YNiAl in P-62m, no. 189 by MS2 → volume of the conventional unit cell 161.1 Å³, number of atoms in the cell 9
IrO2 in P42/mnm by vdW-DF3-opt2 → volume of the unit cell (6 atoms) 64.20 Å³
NaZnAs in P4/nmm, no. 129 by DFT (LDA) → unit cell volume 114.8 Å³, number of atoms in the cell 6
NaLaCdO3 in Imm2, no. 44 by DFT-r2SCAN → volume of the unit cell (Z = 2) 175.2 Å³, volume per atom 14.60 Å³
ZrCr2Mn in F-43m, no. 216 by BEEF-vdW → unit cell volume (Z = 4) 219.4 Å³
ilmenite-type MgSnO3 by rigid-ion Morse (force field) → unit cell volume (hexagonal axes, Z = 6) 343.6 Å³, volume per atom 11.45 Å³
WSbBr in P-6m2, no. 187 by PBE+D3(BJ) → unit-cell volume 128.6 Å³, number of formula units Z 2, volume per atom 21.44 Å³
Cs2La2TeS3 in P3m1, no. 156 by r²SCAN+rVV10 → cell volume V 276.2 Å³, number of formula units Z 1
NdCu2Zn2Ga4 in P4/mmm, no. 123 by DFT-r2SCAN → cell volume V 146.2 Å³, number of atoms in the cell 9
TaAg2 in Cmcm, no. 63 by DFT-r2SCAN → cell volume V 206.8 Å³, number of formula units Z 4, volume per atom 17.23 Å³
tetragonal CeVO4 in I41/amd, no. 141 by vdW-DF3-opt2 → unit-cell volume (24 atoms) 343.9 Å³
BaPbHf2O6 in Amm2 by DFT-PBE (remark: doubtful) → unit cell volume 297.1 Å³, number of atoms in the cell 20, volume per atom 14.85 Å³